Compound; Space group; Theory; Result
rhombohedral Na3Li(SO4)2·6H2O; R3c; AM05; "unit cell volume (hexagonal axes) 1912 Å³; number of atoms in the cell 192"
tetragonal ordered Sn0.5Si0.5O2; P-421m; PBE; "unit cell volume 122.2 Å³; number of atoms in the cell 12"